DFT results

When NaAlGe₂Si (P3m1) (temperature: 300) is calculated with Boltzmann equation in PET-MAD, on a structure that the potential relaxed and DFT didn't, the coherence fraction κC/κL at 300 K (MLIP, BTE) is 2.70 %, the 4ph share of the total scattering rate of heat-carrying phonons at 300 K (phonon BTE with an ML potential) is 16.1 %, the phonon mean free path at 50% cumulative lattice thermal conductivity at 300 K (BTE, machine-learning potential) is 15.0 nm, the 300 K lattice thermal conductivity (LTC) along a from the Peierls–Boltzmann equation using a machine-learned potential is 4.74 W/(m K), the MLIP-BTE κl ∥ b at 300 K is 4.74 W/(m K) and the lattice thermal conductivity κL in the c direction at 300 K from the phonon BTE with a machine learning interatomic potential is 1.36 W/(m K).

When Na₃Cd₂SbO₆ (C2/m) is calculated with r²SCAN, the bulk modulus divided by modulus of rigidity is 1.86, the speed of longitudinal sound waves is 5.32 km s⁻¹, the transverse acoustic velocity is 2.98 km s⁻¹, the Debye velocity is 3.31 km s⁻¹, the TD is 424 K and the κ_min is 1.2 W/(m K).

We ran PET-MAD-S 1.6+D3(BJ) (machine-learned potential) on a 2D slab of MgAu₂F₈ (C2/m) (2 layers) and found that its cleavage energy Ecl is 0.43 J/m2.

When neutral V_Zn in FeZn₁₃ (C2/m) (site 8j at 0.08 0.29 0.81, Zn-rich) is calculated with r²SCAN, the unrelaxed E_form is 0.62 eV and the total magnetic moment change ΔM is 0.2 μ_B.

We ran r2SCAN+rVV10 on Cr (110)/Hf-terminated SrHfO₃ (010) (orthorhombic perovskite structure) and found that its interfacial separation is 1.62 Å.

When Li₂MnSnS₄ (Pc) is calculated with r²SCAN, the energy above the ground-state hull is 0.0 meV/atom, the cohesive energy is 3.77 eV/atom, the ρ is 2.96 g/cm³ and the formation energy per atom including spin-orbit coupling is -1.082 eV/atom. Experiment gives it a density of 2.981 g/cm³ (β, monoclinic, calculated from X-ray cell).

When Ca_La in LaMg₂NbN₄ (Pmn2₁) is calculated with r2SCAN with HSE06 band edges (remark: further charges may be stable), the full width at half maximum of the emission band at 300 K for electron capture at charge 0 is 0.39 eV.

We ran rSCAN on Ga₅P₃As₂ (C2) (remark: doubtful) and found that its average electron effective mass is 0.19 m₀.

When Y2MgIr5B2 (P4/mbm) is calculated with r²SCAN, the N(EF) is 0.29 per eV per atom.

When TaNb₂Ge₆ (C222) is calculated with r²SCAN, the Debye temperature from elastic constants is 465.1 K.

We ran r2SCAN+rVV10 on SrPt₂SnBi (P2₁/m) and found that its principal EFG component Vzz at the Bi site is -36.3 ×10²¹ V/m², its quadrupole asymmetry parameter for bismuth is 0.60, its size of the Bi NMR quadrupolar coupling CQ is 371 MHz and its highest Bi NQR frequency is 59.9 MHz.

When Ca₂GaTaO₆ (C2/m) is calculated with r2SCAN shifted to the HSE06 gap, the refractive index for 589 nm light polarised parallel to the b-axis is 2.01, the 589 nm index of refraction with vibration direction approximately normal to (100) is 2.03 and the n (λ = 589 nm, E at 6° to c) is 2.04.

When Zr3Ni4As4 (I-42m) is calculated with r²SCAN, the dNN(Ni–As) is 2.45 Å and the dNN(Zr–Ni) is 2.50 Å.

We ran r2SCAN+rVV10 with HSE06 band edges on S_Sb in SbPS₄ (antimony thiophosphate) (P1̄) (site 2i at 0.14 0.98 0.34) and found that its (0/+1) CTL above the VBM is 0.81 eV, its (0/+1) CTL below the CBM is 1.94 eV, its (-1/0) CTL above the VBM is 0.83 eV and its (-1/0) CTL below the CBM is 1.92 eV.

When I_Se in AgAl₃As₂Se₂ (P4̄m2) (12.5% I) is calculated with r²SCAN, the cell length a is 4.036 Å, the cell length c is 11.94 Å, the doped-site bond distance d_avg, averaged over the 4 nearest neighbours is 2.941 Å and the relative change in volume per atom is 2.164 %.

We ran r2SCAN+rVV10 on Li3W2O7 (Cmc21) (remark: the magnetic order is undecided) and found that its magnetic moment is 0.03 μB per atom.

When Nb₉Te₈ (P1) is calculated with r²SCAN, the shear modulus μ is 31.1 GPa, the Young modulus is 77.1 GPa, the Poisson coefficient is 0.24, the ρ is 7.48 g/cm³ and the bulk modulus is 46.8 GPa.

When CoO₂ (cobalt(IV) oxide) (C2/m) is calculated with HSE06, the calculated VBM–CBM gap is 2.14 eV.

When SrSc(PO₄)₂ (C2/m) is calculated with r²SCAN, the magnetic moment is 0.08 μB per atom.

When HfZrTa₆Ge₄ (Amm2) is calculated with SCAN (remark: doubtful: it includes the strain energy of another functional's geometry), the E_form is -0.49 eV/atom.

We ran r²SCAN on a (112)-oriented surface of CrVO4-type titanium orthosilicate and found that its surface ionisation energy is 7.36 eV.

We ran r2SCAN+U+rVV10 on TlCuHgCl₅ (C2/c) and found that its normalized first moment of the occupied Hg 5d projected density of states about the VBM is -5.59 eV, its occupation n_3p per Cl atom is 5.5 and its normalized first moment of the occupied Cl 3p projected density of states about the VBM is -2.01 eV.

We ran PBEsol on BaTiPb₂O₆ (F4̄3m) and found that its calculated VBM–CBM gap is 1.71 eV.

When Ba₂MnHfO₆ (Fm3̄m) is calculated with r2SCAN+U, the absolute local spin moment on Mn including SOC is 2.64 μ_B.

When Sc₅P₄S (I4/mmm) is calculated with HISS, the cell volume per atom is 18.4 A^3/atom.

We ran r²SCAN on SrZn₂Al₆ (P4/mmm) and found that its spectral extent of optical hyperbolicity is 0.00 eV and its average imaginary part of the interband relative permittivity (800–2500 nm) is 48.

When BiGaO3 (Pcca) is calculated with r²SCAN, the bulk modulus divided by modulus of rigidity is 2.14, the speed of longitudinal sound waves is 4.42 km s⁻¹, the transverse acoustic velocity is 2.37 km s⁻¹, the Debye velocity is 2.65 km s⁻¹, the TD is 327 K and the κ_min is 0.88 W/(m K).

We ran HISS+SOC on a (001)-oriented surface of CsKO (C2/m) (6.8 Å film) and found that its calculated direct gap Eg,dir is 2.125 eV.

We ran r2SCAN with HSE06 band edges on As_Cd in NaCdAs (Pnma) (in the growth that favours it most) and found that its formation energy with the Fermi level at midgap is 1.26 eV.

We ran PET-OMat-S (machine-learned potential) on CdNi₂AuN (P4/mmm) and found that its min. optical phonon freq. at Γ (imag. as negative) is -37.18 cm^-1.

We ran r2SCAN+rVV10 on C₁₂H₁₄CdCl₄N₂ (P2₁/c) and found that its valence-band density-of-states effective mass is 14 m₀, its effective DOS Nv (T = 300 K) is 1.3e+21 per cm³ and its energy separation between the two highest valence bands is 0.00 eV.

We ran r²SCAN on LaBiSnO₆ (P3̄1c) and found that its average partial charge on lanthanum by Bader partitioning is 2.30 e, its average partial charge on bismuth by Bader partitioning is 2.61 e, its average partial charge on tin by Bader partitioning is 2.55 e and its average partial charge on oxygen by Bader partitioning is -1.24 e.